formula  symmetry  case  theory  remark  result
CaB4O7  Pmn21  O vacancy, site 2a at 0 0.78 0.6  r2SCAN with HSE06 band edges  -  emission width at 300 K (hole capture at charge +1) 1.18 eV
SrPTe3  P21/c, #14  N dopant on a P site (NP)  r2SCAN+rVV10 with HSE06 band edges  -  emission width at 300 K (hole capture at charge -1) 0.45 eV
MgAs2  I4122, #98  Sn dopant on an As site (SnAs)  r2SCAN with HSE06 band edges  -  emission width at 300 K (hole capture at charge -1) 0.25 eV
Hf2N2S  Immm  S vacancy  r2SCAN with HSE06 band edges  -  emission width at 300 K (hole capture at charge 0) 0.40 eV
Mg3CdTe4  P-43m, #215  Nd dopant on a Cd site (NdCd)  r2SCAN+rVV10 with HSE06 band edges  further charges may be stable  emission width at 300 K (hole capture at charge 0) 0.25 eV
Ga3AlN4  Pm, #6  N vacancy (VN), position 1a, x/a = 0.88, y/b = 0, z/c = 0.67  r2SCAN with HSE06 band edges  further charges may be stable  emission width at 300 K (hole capture at charge 0) 0.50 eV
NaLaGa4S8  Fddd, #70  S vacancy (VS), 32h site at (0.0, 0.0, 0.58)  r2SCAN with HSE06 band edges  further charges may be stable  emission width at 300 K (electron capture at charge +1) 0.55 eV
MgSiAsP  Cc  Mg vacancy  r2SCAN with HSE06 band edges  further charges may be stable  emission width at 300 K (hole capture at charge -2) 0.22 eV
Ca2ZrO4  Pbam  F on O's site, site 4h at 0.14 0.81 0.5  r2SCAN with HSE06 band edges  further charges may be stable  emission width at 300 K (hole capture at charge 0) 0.66 eV
cubic Sc2O3  -  Fe interstitial (Fe_{i})  r2SCAN with HSE06 band edges  further charges may be stable  emission width at 300 K (electron capture at charge +3) 0.59 eV
tetragonal SrZrO3  -  Fe dopant on a Zr site (FeZr)  r2SCAN with HSE06 band edges  further charges may be stable; The perfect crystal gains by a distortion that a defect or a carrier set off in another calculation, so it is probably unstable at 0 K, and these numbers are for the undistorted form  emission width at 300 K (electron capture at charge 0) 0.78 eV
Li2MgBr4  Cmmm, #65  Zn dopant on a Li site (ZnLi)  r2SCAN with HSE06 band edges  -  emission width at 300 K (hole capture at charge 0) 0.59 eV
BaW2TeO9  P21, #4  Te vacancy (VTe)  r2SCAN with HSE06 band edges  -  emission width at 300 K (electron capture at charge -3) 0.76 eV
LuY3O6  C2, #5  Ni dopant on a Lu site (NiLu), position 2a, x/a = 0, y/b = 0, z/c = 0  r2SCAN with HSE06 band edges  further charges may be stable  emission width at 300 K (electron capture at charge 0) 0.59 eV
Ca2VO4Cl  Pbcm, #57  S dopant on a Cl site (S_{Cl})  r2SCAN with HSE06 band edges  -  emission width at 300 K (hole capture at charge -1) 0.56 eV
clinopyroxene MgGeO3  C2/c  Mg vacancy, site 4e at 0 0.73 0.25  r2SCAN with HSE06 band edges  further charges may be stable  emission width at 300 K (electron capture at charge -1) 0.70 eV
alpha-Si3N4  -  As interstitial (As_{i})  DD-RSH-CAM  further charges may be stable  emission width at 300 K (electron capture at charge +1) 0.81 eV
Dy2O3  Ia-3, #206  Dy interstitial (Dy_{i})  HSE06  -  emission width at 300 K (hole capture at charge +2) 0.57 eV
Dy2ZnS4  Pnma, #62  S antisite on the Zn site (SZn)  r2SCAN with HSE06 band edges  -  emission width at 300 K (electron capture at charge -1) 0.45 eV
K3VO3S  P21/m, #11  O vacancy (Vac_{O}), Wyckoff position 4f (0.05, 0.52, 0.24)  r2SCAN with HSE06 band edges  -  emission width at 300 K (hole capture at charge 0) 0.46 eV
CaSc2O4  Cmcm  Ca vacancy  r2SCAN with HSE06 band edges  -  emission width at 300 K (electron capture at charge -1) 0.68 eV
pyrochlore La2Hf2O7  -  N dopant on an O site (NO), position 8a, x/a = 0.12, y/b = 0.12, z/c = 0.12  r2SCAN with HSE06 band edges  -  emission width at 300 K (electron capture at charge 0) 0.58 eV
3R-AgRhO2  -  C dopant on an O site (CO)  r2SCAN with HSE06 band edges  further charges may be stable  emission width at 300 K (hole capture at charge -1) 0.24 eV
elpasolite Cs2NaErCl6  -  Er antisite on the Na site (ErNa)  r2SCAN+rVV10 with HSE06 band edges  -  emission width at 300 K (hole capture at charge +1) 0.46 eV
spinel Ge3N4  -  P dopant on a N site (PN)  r2SCAN with HSE06 band edges  further charges may be stable  emission width at 300 K (electron capture at charge +4) 0.56 eV
DyNbO4  I41/a  interstitial Dy  r2SCAN with HSE06 band edges  -  emission width at 300 K (hole capture at charge +2) 0.62 eV
YAuS2  R-3m, #166  Y antisite on the Au site (YAu)  r2SCAN+rVV10 with HSE06 band edges  further charges may be stable  emission width at 300 K (electron capture at charge +2) 0.44 eV
WO(P2O7)  C2/m, #12  Li interstitial (Li_{i})  r2SCAN+rVV10 with HSE06 band edges  further charges may be stable  emission width at 300 K (hole capture at charge 0) 0.74 eV
K2Ge(IO3)6  R-3, #148  H interstitial (H_{i})  r2SCAN with HSE06 band edges  -  emission width at 300 K (hole capture at charge -1) 0.59 eV
K2Ca6Si4O15  P2/c  K on Ca's site, site 2e at 0 0.7 0.25  r2SCAN with HSE06 band edges  further charges may be stable  emission width at 300 K (electron capture at charge 0) 0.77 eV
Cu8SiSe6  Pmn21, #31  Cu antisite on the Si site (CuSi)  r2SCAN with HSE06 band edges  further charges may be stable; By its imaginary polar vibration the perfect crystal would distort at 0 K, and these numbers are for the undistorted form  emission width at 300 K (hole capture at charge -2) 0.21 eV
scheelite ZrGeO4  -  Sb dopant on a Ge site (SbGe)  r2SCAN with HSE06 band edges  further charges may be stable  emission width at 300 K (hole capture at charge -1) 0.70 eV